crystal & symmetry & functional & result \\
\hline
C$_{7}$H$_{17}$Br$_{2}$MnNO$_{4}$ & #4 & r2SCAN+rVV10 & average N Bader charge -1.08 e; average H Bader charge 0.17 e; average Mn Bader charge 1.49 e; average C Bader charge 0.45 e; average O Bader charge -1.25 e; average Br Bader charge -0.71 e \\
Y$_{2}$Cr$_{2}$Co$_{15}$ & #166 & DFT (r2SCAN) & average Y Bader charge 1.69 e; average Cr Bader charge 0.48 e; average Co Bader charge -0.29 e \\
Zr$_{2}$Cu$_{4}$GaAl & #164 & DFT (r2SCAN) & average Zr Bader charge 1.57 e; average Cu Bader charge -1.04 e; average Ga Bader charge -0.22 e; average Al Bader charge 1.22 e \\
Hf$_{3}$NiCu$_{2}$Al$_{3}$ & #189 & DFT (r2SCAN) & average Hf Bader charge 1.49 e; average Ni Bader charge -3.09 e; average Cu Bader charge -2.36 e; average Al Bader charge 1.11 e \\
KMgAuTe$_{2}$ & #67 & r2SCAN+rVV10 & average K Bader charge 0.84 e; average Mg Bader charge 1.61 e; average Au Bader charge -0.33 e; average Te Bader charge -1.06 e \\
CrCoAlB$_{2}$ & #38 & DFT (r2SCAN) & average Cr Bader charge 0.39 e; average Co Bader charge -0.18 e; average Al Bader charge 1.71 e; average B Bader charge -0.96 e \\
MoSCl3 & C2/c & r2SCAN+U+rVV10 & average Mo Bader charge 1.75 e; average S Bader charge -0.14 e; average Cl Bader charge -0.54 e \\
CaAgZnIn & #216 & DFT (r2SCAN) & average Ca Bader charge 1.32 e; average Ag Bader charge -0.67 e; average Zn Bader charge -0.41 e; average In Bader charge -0.24 e \\
LaY$_{3}$Mg & #12 & DFT (r2SCAN) & average La Bader charge 0.30 e; average Y Bader charge 0.22 e; average Mg Bader charge -0.94 e \\
AST zeolite SiO$_{2}$ & #225 & DFT (r2SCAN) & average Si Bader charge 3.37 e; average O Bader charge -1.69 e \\
Li$_{2}$SrYF$_{8}$ & #82 & DFT (r2SCAN) & average Li Bader charge 0.92 e; average Sr Bader charge 1.73 e; average Y Bader charge 2.41 e; average F Bader charge -0.75 e \\
14H-SiC & - & DFT (r2SCAN) & average Si Bader charge 2.88 e; average C Bader charge -2.88 e \\
Rb$_{5}$ScO$_{4}$ & #59 & DFT (r2SCAN) & average Rb Bader charge 0.79 e; average Sc Bader charge 1.94 e; average O Bader charge -1.48 e \\
YIn2 & I41/amd & DFT (r2SCAN) & average Y Bader charge 1.44 e; average In Bader charge -0.72 e \\
SrLa$_{8}$Co$_{2}$ & #12 & DFT (r2SCAN) & average Sr Bader charge 0.89 e; average La Bader charge 0.33 e; average Co Bader charge -1.74 e \\
U$_{2}$Ru$_{3}$Si$_{5}$ & #15 & DFT (r2SCAN) & average U Bader charge 1.57 e; average Ru Bader charge -1.09 e; average Si Bader charge 0.03 e \\
BaHgF$_{6}$ & #166 & DFT (r2SCAN) & average Ba Bader charge 1.78 e; average Hg Bader charge 1.80 e; average F Bader charge -0.60 e \\
CuGe$_{2}$P$_{3}$ & #9 & DFT (r2SCAN) & average Cu Bader charge 0.27 e; average Ge Bader charge 0.72 e; average P Bader charge -0.57 e \\
MgPdZn & #74 & DFT (r2SCAN) & average Mg Bader charge 1.56 e; average Pd Bader charge -1.40 e; average Zn Bader charge -0.16 e \\
Na$_{3}$Bi & #165 & r2SCAN+rVV10 & average Na Bader charge 0.77 e; average Bi Bader charge -2.31 e \\
LaAuGa5 & P4/mmm & DFT (r2SCAN) & average La Bader charge 1.29 e; average Au Bader charge -1.17 e; average Ga Bader charge -0.02 e \\
CaPdScO$_{4}$ & #15 & DFT (r2SCAN) & average Ca Bader charge 1.59 e; average Pd Bader charge 1.12 e; average Sc Bader charge 2.09 e; average O Bader charge -1.20 e \\
Y$_{2}$FeRu$_{5}$B$_{2}$ & #127 & DFT (r2SCAN) & average Y Bader charge 1.60 e; average Fe Bader charge 0.33 e; average Ru Bader charge -0.54 e; average B Bader charge -0.41 e \\
Hf$_{6}$Co$_{5}$Ni & #71 & DFT (r2SCAN) & average Hf Bader charge 1.37 e; average Co Bader charge -1.36 e; average Ni Bader charge -1.39 e \\
Ta$_{5}$GeB$_{2}$ & #140 & DFT (r2SCAN) & average Ta Bader charge 0.87 e; average Ge Bader charge -1.49 e; average B Bader charge -1.44 e \\
Cs$_{5}$O$_{2}$ & #15 & r2SCAN+rVV10 & average Cs Bader charge 0.58 e; average O Bader charge -1.44 e \\
Na$_{14}$Ba$_{14}$CaN$_{6}$ & #225 & DFT (r2SCAN) & average Na Bader charge -0.35 e; average Ba Bader charge 1.04 e; average Ca Bader charge 1.41 e; average N Bader charge -1.85 e \\
Ba$_{2}$GeAsP & #11 & r2SCAN+rVV10 & average Ba Bader charge 1.30 e; average Ge Bader charge -0.13 e; average As Bader charge -1.33 e; average P Bader charge -1.15 e \\
CaMgSi & #189 & DFT (r2SCAN) & average Ca Bader charge 1.34 e; average Mg Bader charge 1.45 e; average Si Bader charge -2.79 e \\
VCuAu & #129 & DFT (r2SCAN) & average V Bader charge 0.49 e; average Cu Bader charge 0.13 e; average Au Bader charge -0.62 e \\
Na2Ca3PuS6 & C2/m & DFT (r2SCAN) & average Na Bader charge 0.86 e; average Ca Bader charge 1.52 e; average Pu Bader charge 2.01 e; average S Bader charge -1.38 e \\
Y$_{3}$MgPd$_{12}$ & #123 & DFT (r2SCAN) & average Y Bader charge 1.74 e; average Mg Bader charge 1.61 e; average Pd Bader charge -0.57 e \\